Computed values

With r2SCAN+rVV10 with HSE06 band edges, we obtain for a Si(110)/MgF2(110) heterostructure a valence offset (film less substrate) of 6.45 eV and a conduction offset (film less substrate) of -2.07 eV.